{"formula": "hexagonal RhAl", "sg": "P63/mmc, No. 194", "xc": "PET-OMAD-S (machine-learned potential)", "entropy at 298.15 K [J/(mol K)]": 55.32}